PBEsol predicts that WPd3 in Fmmm has an electronic density of states near the Fermi level (within about 0.4 eV) of 0.641 states/eV per atom and a largest normal-mode wavenumber at the simulation cell's Brillouin-zone center of 251.4 cm⁻¹.

HSEsol predicts that tetragonal In3 Sc2 Sr1 in #123 has an electronic density of states near the Fermi level (within about 0.4 eV) of 0.492 states/eV per atom.

WC predicts that Cu substituting for Au in Ca2Pd3AuSi4 in P-4m2 (1 in 4) has an electronic density of states near the Fermi level (within about 0.4 eV) of 0.467 states/eV per atom.

r2SCAN predicts that neutral Va_{Sn} (2-fold site) in tetragonal Ca1 Fe1 Sn3 in #107 (supercell size: 25 atoms) has an electronic density of states near the Fermi level (within about 0.4 eV) of 0.543 states/eV per atom, a degree of spin polarisation around EF of -33.58 %, a total spin moment per cell of 12.17 μB and a largest on-site spin moment of 2.822 μB.

HSE06 predicts that Zn_{Rh} in trigonal Co1 Rh1 Ru1 in #156 (1 in every 9 substituted) (remark: doubtful: the cells may be in different spin or electronic states, so their differences needn't come from the stated change) has an electronic density of states near the Fermi level (within about 0.4 eV) of 0.637 states/eV per atom, a degree of spin polarisation around EF of -6.13 % and a total spin moment per cell of 34.79 μB.

PBEsol predicts that AlC4O2F2 in P-1 (on the lattice of TlC4O2F2) has an electronic density of states near the Fermi level (within about 0.4 eV) of 0.180 states/eV per atom.

AM05 predicts that cubic As1 Cu3 S4 in #215 has an electronic density of states near the Fermi level (within about 0.4 eV) of 0.378 states/eV per atom.

r2SCAN predicts that rock-salt NbC has an electronic density of states near the Fermi level (within about 0.4 eV) of 0.361 states/eV per atom.